Computed values

| compound | symmetry | functional | result |
|---|---|---|---|
| TiV3Ru8SnGe3 | Pm-3m | DFT (r2SCAN) | unit cell volume 221.8 Å³; number of formula units Z 1 |
| CuAlTeSe | Cc | DFT (r2SCAN) | unit-cell volume 390.1 Å³; number of formula units Z 4 |
| Ga4PAsSb2 | Pm | DFT-PBE | volume of the unit cell (8 atoms) 207.6 Å³; volume per atom 25.95 Å³ |
| Zn5S2SeTe2 | R3m | r²SCAN+D3(BJ)-ATM | cell volume V (hexagonal axes) 701.7 Å³; number of formula units Z 3 |
| MoCl2 | C2/m | r²SCAN+D4 | unit cell volume 272.9 Å³; number of atoms in the cell 12; volume per atom 22.74 Å³ |
| Ca2LaUS6 | R3 | r²SCAN+rVV10 | volume of the unit cell (hexagonal axes) 794.7 Å³; number of formula units Z 3 |
| CaAg2MnBr6 | R-3 | r²SCAN+U+rVV10 | conventional cell volume (hexagonal axes, 30 atoms) 825.6 Å³ |
| CsHF | C2/m | PET-MAD-S 1.6 (machine-learned potential) | unit cell volume (12 atoms) 275.4 Å³ |